DFT results

formula	case	functional	remark	result
glassy silicon-nitrogen (42.9 at.% Si and 57.1 at.% N)	titanium substitutional on silicon	DFT-HSE06	this method failed its lab check in oxides; a learned potential made the glass	site-to-site spread (1σ) of the (0/-1) transition level above the valence band maximum 0.33 eV
glassy Al–O (40 at.% Al and 60 at.% O)	arsenic substitutional on oxygen	DFT-HSE06	this method failed its lab check; a learned potential made the glass	site-to-site spread (1σ) of the (+1/0) transition level above the valence band maximum 0.56 eV; site-to-site spread (1σ) of the (0/-1) transition level above the valence band maximum 0.44 eV; site-to-site spread (1σ) of the (+1/-1) transition level above the valence band maximum 0.24 eV
glassy Sr–Ti–O (20 at.% Sr, 20 at.% Ti and 60 at.% O)	carbon interstitial defect	DFT-HSE06	this method failed its lab check; a learned potential made the glass	site-to-site spread (1σ) of the (+4/+2) transition level above the valence band maximum 0.35 eV; site-to-site spread (1σ) of the (+2/0) transition level above the valence band maximum 0.16 eV; site-to-site spread (1σ) of the (0/-2) transition level above the valence band maximum 0.29 eV; site-to-site spread (1σ) of the (+2/-1) transition level above the valence band maximum 0.14 eV; site-to-site spread (1σ) of the (+1/-2) transition level above the valence band maximum 0.24 eV
glassy Si–N–O (36.4 at.% Si, 18.2 at.% N and 45.5 at.% O)	nitrogen-on-oxygen antisite defect	DFT-HSE06	this method failed its lab check in oxides; a learned potential made the glass; HSE06 spreads holes too much in silica	site-to-site spread (1σ) of the (0/-1) transition level above the valence band maximum 0.42 eV
glassy Ga–O (40 at.% Ga and 60 at.% O)	lanthanum substitutional on gallium	DFT-HSE06	this method failed its lab check; a learned potential made the glass; the carrier often lies away from the defect	site-to-site spread (1σ) of the (+1/0) transition level above the valence band maximum 0.24 eV
glassy W–O (25 at.% W and 75 at.% O)	chlorine interstitial defect	DFT-HSE06	this method failed its lab check; a learned potential made the glass	site-to-site spread (1σ) of the (+1/0) transition level above the valence band maximum 0.12 eV; site-to-site spread (1σ) of the (0/-1) transition level above the valence band maximum 0.23 eV; site-to-site spread (1σ) of the (+1/-1) transition level above the valence band maximum 0.13 eV
glassy In–O (40 at.% In and 60 at.% O)	carbon interstitial defect	DFT-HSE06	this method failed its lab check; a learned potential made the glass; often metastable	site-to-site spread (1σ) of the (+4/+2) transition level above the valence band maximum 0.23 eV
amorphous HfSiO4	interstitial H	DFT-HSE06	this method failed its lab check; a learned potential made the glass	site-to-site spread (1σ) of the (+1/-1) transition level above the valence band maximum 0.17 eV
glassy Si–N–O (40 at.% Si, 40 at.% N and 20 at.% O)	hafnium substitutional on silicon	DFT-HSE06	this method failed its lab check in oxides; a learned potential made the glass; the carrier often lies away from the defect	site-to-site spread (1σ) of the (+1/0) transition level above the valence band maximum 0.31 eV
glassy Al–N (50 at.% Al and 50 at.% N)	oxygen substitutional on nitrogen	DFT-HSE06	this method failed its lab check in oxides; a learned potential made the glass; the carrier often lies away from the defect	site-to-site spread (1σ) of the (+1/0) transition level above the valence band maximum 0.26 eV; site-to-site spread (1σ) of the (0/-1) transition level above the valence band maximum 0.25 eV; site-to-site spread (1σ) of the (+1/-1) transition level above the valence band maximum 0.23 eV
glassy Hf–Si–N–O (18.2 at.% Hf, 18.2 at.% Si, 18.2 at.% N and 45.5 at.% O)	tin substitutional on silicon	DFT-HSE06	this method failed its lab check in oxides; a learned potential made the glass; the carrier often lies away from the defect	site-to-site spread (1σ) of the (+1/0) transition level above the valence band maximum 0.21 eV
glassy Zr–O (33.3 at.% Zr and 66.7 at.% O)	ytterbium substitutional on zirconium	DFT-HSE06	this method failed its lab check; a learned potential made the glass	site-to-site spread (1σ) of the (0/-1) transition level above the valence band maximum 0.26 eV; site-to-site spread (1σ) of the (-1/-2) transition level above the valence band maximum 0.23 eV